Simulation summary

K2BeS2 (No. 72) | DFT-r2SCAN | unit-cell volume 470.4 Å³ | number of atoms in the cell 20
ordered BiSbS1.5Te1.5 (No. 6) | r2SCAN+D3(BJ)+SOC | unit cell volume 302.2 Å³ | number of atoms in the cell 10
h-BN (No. 194) | GFN1-xTB (tight binding) | unit-cell volume (Z = 2) 37.26 Å³
Ge4S2SeTe (C2/m) | DFT-HSE06 | unit-cell volume 351.1 Å³ | number of formula units Z 2
Sm2FeGe4 (Amm2) | DFT-PBEsol | unit-cell volume 276.1 Å³ | number of atoms in the cell 14
Mg5Sc3 (No. 139) | rev-vdW-DF2 | unit-cell volume (16 atoms) 360.7 Å³ | volume per atom 22.55 Å³
Nd2Co5B2 (No. 63) | DFT-r2SCAN | unit-cell volume (Z = 8) 930.2 Å³
BiTeI (P3m1) | rev-vdW-DF2 | unit cell volume (Z = 1) 114.8 Å³
LuRu3H8 (No. 221) | DFT-r2SCAN | cell volume V (Z = 1) 87.60 Å³
Cs3K2AgSb2 (No. 12) | DFT-r2SCAN | unit cell volume 671.0 Å³ | number of atoms in the cell 16
GaBSb2 (No. 160) | DFT-PBE | conventional cell volume (hexagonal axes, 12 atoms) 290.7 Å³ | volume per atom 24.22 Å³
B1 LiCl | DFT-PBEsol | unit cell volume 129.8 Å³ | number of formula units Z 4 | volume per atom 16.23 Å³
TiSnS3Se (No. 156) | DFT (LDA) | cell volume V 121.9 Å³ | number of formula units Z 1 | volume per atom 20.31 Å³
Sr3Sc4O9 (R3) | HSEsol | volume of the unit cell (hexagonal axes, Z = 3) 639.4 Å³
Eu3Al2P4 (C2/c) | PBE+U | cell volume (Z = 4) 881.3 Å³
Ta4C3N (No. 221) | PET-OMAD-S (machine-learned potential) | volume of the unit cell 86.57 Å³ | number of formula units Z 1
Sc6Al2ON (Fm-3m) | DFT-r2SCAN | cell volume V (40 atoms) 675.2 Å³
La4Ti2Zn2BiAs3O4 (No. 42) | DFT-PBEsol | conventional cell volume (Z = 4) 1239 Å³
CdBeTe2 (No. 33) | r2SCAN+rVV10 | cell volume (16 atoms) 444.3 Å³
Ca4IrCu (No. 15) | PET-OMAD-S (machine-learned potential) | conventional cell volume 645.5 Å³ | number of formula units Z 4 | volume per atom 26.90 Å³
Ba4SbNbS8 (No. 12) | DFT-PBE | unit cell volume (28 atoms) 787.7 Å³
hcp Tl | PET-OMAD-S (machine-learned potential) | conventional cell volume 57.02 Å³ | number of atoms in the cell 2
Sr2Zn3Ga4Sn (No. 115) | DFT-r2SCAN | conventional cell volume (10 atoms) 212.2 Å³ | volume per atom 21.22 Å³
ZrSeTe (No. 11) | r2SCAN+D3(BJ) | cell volume V 172.5 Å³ | number of formula units Z 2 | volume per atom 28.74 Å³